With DFT (r2SCAN), we obtain for hexagonal ZrTa2 [P6_3/mmc] a unit cell volume of 240.5 Å³, a number of atoms in the cell of 12 and a volume per atom of 20.04 Å³.
With DFT (r2SCAN), we obtain for tetragonal TaRhPt2 [P4/mmm] a unit cell volume (4 atoms) of 61.01 Å³ and a volume per atom of 15.25 Å³.
With r2SCAN+rVV10, we obtain for MAB phase Mo2AlB2 [Cmmm] a unit cell volume (Z = 2) of 110.0 Å³.
Calculations on tetragonal Ti2NiPt2CuZn2 [P-4m2] with DFT (r2SCAN) yield a unit cell volume (Z = 1) of 111.4 Å³.
With r2SCAN+D4, we obtain for monoclinic Ag2H6N2IBr [Pm] a unit cell volume of 176.4 Å³ and a number of atoms in the cell of 12.
Calculations on orthorhombic Sr2MgAl2 [Immm] with DFT (r2SCAN) yield a unit cell volume of 302.9 Å³, a number of formula units Z of 2 and a volume per atom of 30.29 Å³.
With DFT (r2SCAN), we obtain for orthorhombic Ba3VO6 [Cmc2_1] a unit cell volume (40 atoms) of 791.2 Å³.
With DFT-PBEsol, we obtain for tetragonal scandium orthotantalate [I-4m2] a unit cell volume of 157.4 Å³, a number of formula units Z of 2 and a volume per atom of 13.12 Å³.
Calculations on Ca6SeS5 [C2/m] with PET-OMAD-S (machine-learned potential) yield a unit cell volume of 547.2 Å³ and a number of formula units Z of 2.
With DFT (r2SCAN), we obtain for post-perovskite magnesium metagermanate a unit cell volume (20 atoms) of 181.9 Å³.
Calculations on cubic Dy4PdGa12 [Im-3m] with DFT (r2SCAN) yield a unit cell volume (Z = 2) of 625.6 Å³.
Calculations on monoclinic C5Si11 [Pm] with DFT-PBE yield a unit cell volume (16 atoms) of 230.5 Å³.
With DFT (r2SCAN), we obtain for monoclinic NbPd4In [C2/m] a unit cell volume of 192.4 Å³ and a number of formula units Z of 2.
Calculations on monoclinic SnCd3S4 [Pm] with TM yield a unit cell volume (8 atoms) of 200.8 Å³.
Calculations on tetragonal BaPdZn3 [I4mm] with r2SCAN-L yield a unit cell volume (10 atoms) of 219.1 Å³.
Calculations on trigonal ordered NiHf0.5Zr0.5S3 [P3m1] with r2SCAN+rVV10 yield a unit cell volume (20 atoms) of 387.2 Å³.
With DFT (r2SCAN), we obtain for orthorhombic VZn [Cmme] a unit cell volume of 107.9 Å³ and a number of formula units Z of 4.
With DFT-PBE, we obtain for rutile TiO2 [P42/mnm] a unit cell volume (6 atoms) of 64.07 Å³.
Calculations on rhombohedral ZrNb3Se8 [R-3m] with rev-vdW-DF2 yield a unit cell volume (hexagonal axes) of 829.4 Å³, a number of formula units Z of 3 and a volume per atom of 23.04 Å³.
Calculations on monoclinic Te2Se [P2/c] with DFT (r2SCAN) yield a unit cell volume (6 atoms) of 215.6 Å³ and a volume per atom of 35.94 Å³.
With MACE-MPA-0 (machine-learned potential), we obtain for rhombohedral MgGeSn2O6 [R3] a unit cell volume (hexagonal axes) of 379.6 Å³ and a number of atoms in the cell of 30.
With revPBE, we obtain for orthorhombic In2GaAs3 [Imm2] a unit cell volume (12 atoms) of 343.2 Å³.
Calculations on orthorhombic LaNi2Pb [Pmma] with PET-OMat-S (machine-learned potential) yield a unit cell volume (8 atoms) of 164.3 Å³ and a volume per atom of 20.54 Å³.
With DFT (r2SCAN), we obtain for Sc8CO3S3 [R-3m] a unit cell volume (hexagonal axes) of 669.6 Å³, a number of atoms in the cell of 45 and a volume per atom of 14.88 Å³.
Calculations on Sc4MoWN8 [F222] with hybrid DFT (HSE06) yield a unit cell volume of 717.1 Å³ and a number of formula units Z of 4.
With HSEsol, we obtain for CsRbSr2Cl6 [Cmmm] a unit cell volume of 674.8 Å³ and a number of formula units Z of 2.
Calculations on glaserite-type K1.5Na0.5SeO4 [P-3m1] with DFT (r2SCAN) yield a unit cell volume of 220.9 Å³ and a number of atoms in the cell of 14.
With r2SCAN+D3(BJ), we obtain for orthorhombic PAsO4 [Pnma] a unit cell volume of 297.5 Å³ and a number of formula units Z of 4.
With r2SCAN+rVV10, we obtain for HgCdTeSe [R3m] a unit cell volume (hexagonal axes) of 378.8 Å³ and a number of formula units Z of 3.
Calculations on Sr2N [P-3m1] with optB86b-vdW yield a unit cell volume (3 atoms) of 86.49 Å³.
With DFT (r2SCAN), we obtain for KNa2BN2 [I4/mmm] a unit cell volume (Z = 2) of 181.2 Å³ and a volume per atom of 15.10 Å³.
With hybrid DFT (HSE06), we obtain for Hf6CoSe2 [P-62m] a unit cell volume of 167.6 Å³ and a number of atoms in the cell of 9.